First-principles data

MACE-MPA-0 (machine-learned potential) gives ZnAgSbO4 (No. 82) a bulk modulus B_0 of 48 GPa.
r2SCAN predicts that HfTi2InN (P4/mmm) has a Hf 5d partial density of states at the Fermi level per eV per Hf atom of 0.49, a Ti 3d partial density of states at the Fermi level per eV per Ti atom of 0.83, an In 5s partial density of states at the Fermi level per eV per In atom of 0.004, an In 5p partial density of states at the Fermi level per eV per In atom of 0.083 and a N 2p partial density of states at the Fermi level per eV per N atom of 0.063.
r2SCAN predicts that ScRb2F5 (No. 12) has an electron effective mass for density of states calculations of 10 m₀, a conduction band effective density of states N_c at 300 K of 8.4e+20 cm^-3, an energy distance from the lowest conduction band to the next of 0.17 eV, a m_h* of 32 m₀, a hole DOS effective mass of 32 m₀ and a hole effective density of states (Nv) at 300 K of 4.5e+21 cm^-3.
r2SCAN+U predicts that MoNbCrO6 (No. 15) has a magnitude of the Nb quadrupole coupling constant of 31.0 MHz, a maximum niobium nuclear quadrupole resonance (NQR) frequency of 5.13 MHz, a V_zz(Mo) of -9.65 ×10²¹ V/m², a (V_xx − V_yy)/V_zz at the Mo site of 0.90, a magnitude of the Mo quadrupole coupling constant of 5.13 MHz and a maximum molybdenum nuclear quadrupole resonance (NQR) frequency of 1.38 MHz.
r2SCAN+U predicts that BaCaCrF7 (P21/c) has a distance between the nearest chromium and fluorine atoms of 1.89 Å, a distance between the nearest calcium and fluorine atoms of 2.19 Å and a distance between the nearest barium and fluorine atoms of 2.58 Å.
r2SCAN+rVV10 gives cubic LaTe(100)/tetragonal Sr4As2O(101) a shortest interatomic distance across the interface of 3.08 Å and a potential step due to the interface dipole of 1.28 eV.
r2SCAN with HSE06 band edges gives interstitial Nb (Nb_i) in NbInO4 (No. 13) a N_unpaired (q = +5) of 0.00, a N_unpaired (q = +4) of 1, a N_unpaired (q = +2) of 1, a N_unpaired (q = 0) of 1 and a N_unpaired (q = -1) of 0.00.
PBEsol gives CoNiFeCu (Pmn21) (2 + 2 superlattice) a magnetization M of 1.2 μ_B/atom.
r2SCAN+rVV10 gives the fluorite-structured CaF2(110)–Au(001) interface an interfacial distance of 2.74 Å.
PBEsol gives Zr2SrBaO6 (No. 38) (under biaxial strain of +2% in the (100) plane) an energy difference ΔE with respect to the unstrained lattice of 10.52 meV per atom and a direction-averaged in-plane stress σ_ip (positive for tension) of 5.747 GPa.
r2SCAN gives Au5Ag3S4(40-41) surface (No. 166) a specific surface energy of 0.5 J m⁻².
r2SCAN gives Rb4Tc6S13 (C2/c) a V/N of 25 A^3/atom.
r2SCAN+U predicts that VMg2Tl3F9 (No. 164) has a splitting between the top valence band and the next same-spin band of 0.00 eV and a magnitude of the VBM offset between spin channels of 2.56 eV.
rSCAN gives HfAg (P4/nmm) (+2.25% shear strain between [100] and [001]) a reflectivity at 589 nm of 55.85 %, a RI at 589 nm of 3.803, an extinction coefficient at 589 nm of 3.374, a RI at 193 nm of 1.775 and an extinction coefficient at 193 nm of 1.780.
r2SCAN gives Pt2Rh2Mo (No. 12) an optical reflectivity R at 450 nm of 71 %, an optical reflectivity R at 550 nm of 74 %, an optical reflectivity R at 633 nm of 73 % and an optical reflectivity R at 650 nm of 73 %.
r2SCAN+U gives HgNiF2 (Fdd2) a m_e*[001] of 1.1 m₀, an effective electron mass in the b direction of 1.6 m₀ and an electron effective mass along a of 1.6 m₀.